Simulation summary

Chevrel-phase Mo6SmS8 by r²SCAN → nearest neighbours (Mo–S) 2.40 Å, nearest neighbours (Sm–S) 2.76 Å
Al2La2Ge2C (space group C2/m) by r²SCAN → nearest neighbours (Al–C) 1.95 Å, nearest neighbours (Al–Ge) 2.52 Å, nearest neighbours (La–C) 2.72 Å
YZr2As3 (space group Immm) by r²SCAN → nearest neighbours (Zr–As) 2.74 Å, nearest neighbours (Y–As) 2.79 Å
Rb2La2TiS6 (space group C2/m) by r²SCAN+rVV10 → nearest neighbours (Ti–S) 2.48 Å, nearest neighbours (La–S) 2.86 Å, nearest neighbours (Rb–S) 3.29 Å
Au3La4Sb8 (space group P-4m2) by r²SCAN+rVV10 → nearest neighbours (Au–Sb) 2.70 Å, nearest neighbours (Sb–Sb) 3.15 Å, nearest neighbours (La–Sb) 3.28 Å
Mn2MoGe (space group I4/mmm) by r²SCAN → nearest neighbours (Mn–Mn) 2.64 Å, nearest neighbours (Mo–Ge) 2.64 Å
ZrTiIr2Sb2 (space group Pm) by r²SCAN → nearest neighbours (Ti–Ir) 2.63 Å, nearest neighbours (Ir–Sb) 2.64 Å, nearest neighbours (Zr–Ir) 2.70 Å
V3Sb2S6 (space group P63/mcm) by r²SCAN → nearest neighbours (V–S) 2.34 Å, nearest neighbours (Sb–S) 2.74 Å
MgCoRh2C (space group P4/mmm) by r²SCAN → nearest neighbours (Co–C) 1.90 Å, nearest neighbours (Rh–C) 2.02 Å, nearest neighbours (Mg–Rh) 2.77 Å
Lu4AsS3 (space group I4/mmm) by r²SCAN → nearest neighbours (Lu–S) 2.71 Å, nearest neighbours (Lu–As) 2.72 Å
RuNiP6 (space group C2/m) by r²SCAN → nearest neighbours (P–P) 2.24 Å, nearest neighbours (Ni–P) 2.28 Å, nearest neighbours (Ru–P) 2.31 Å
Pt2Rh3V3 (space group Immm) by r²SCAN → nearest neighbours (V–Rh) 2.63 Å, nearest neighbours (V–Pt) 2.65 Å